DFT results

At the MACE-MPA-0 (machine-learned potential) level, orthorhombic TaYO<sub>4</sub> (#65) shows a volume of the conventional unit cell of 163.1 Å³ and a number of atoms in the cell of 12.

According to r2SCAN+rVV10, monoclinic HfMgAc<sub>2</sub>Te<sub>6</sub> (#14) has a volume of the unit cell of 646.0 Å³ and a number of formula units Z of 2.

At the r2SCAN meta-GGA level, TlInF4 (Pbcm) shows a volume of the conventional unit cell (Z = 4) of 410.2 Å³.

According to rigid-ion Morse (force field), sillimanite (Al<sub>2</sub>SiO<sub>5</sub>) has a cell volume of 321.0 Å³ and a number of atoms in the cell of 32.

At the r2SCAN meta-GGA level, cubic LuBa<sub>2</sub>SbO<sub>6</sub> (#225) shows a unit cell volume of 585.3 Å³ and a number of atoms in the cell of 40.

According to r2SCAN meta-GGA, cubic SnGaNb₆ (No. 200) has a unit cell volume (Z = 1) of 143.6 Å³.

At the r2SCAN meta-GGA level, tetragonal HfZr<sub>3</sub>CN<sub>3</sub> (#123) shows a unit cell volume (Z = 1) of 97.39 Å³ and a volume per atom of 12.17 Å³.

At the HSE06 hybrid DFT level, monoclinic CrRbCl<sub>3</sub> (#15) (remark: not the ground state) shows a conventional cell volume (Z = 8) of 1145 Å³.

According to PET-OMat-S (machine-learned potential), tetragonal Ni<sub>2</sub>WTi (#123) has a unit cell volume of 53.26 Å³ and a number of formula units Z of 1.

According to SevenNet-0 (machine-learned potential), rhombohedral WPbF<sub>6</sub> (#148) has a volume of the unit cell (hexagonal axes) of 452.3 Å³ and a number of formula units Z of 3.

At the SevenNet-0 (machine-learned potential) level, orthorhombic SnPb<sub>2</sub>O<sub>4</sub> (#62) shows a unit-cell volume of 543.5 Å³ and a number of formula units Z of 4.

At the GFN1-xTB (tight binding) level, monoclinic Mo<sub>3</sub>WS<sub>6</sub>Se<sub>2</sub> (#6) (remark: doubtful: it relaxed to a cell whose proportions differ from the given one's by over 8%) shows a cell volume V of 216.1 Å³ and a number of atoms in the cell of 12.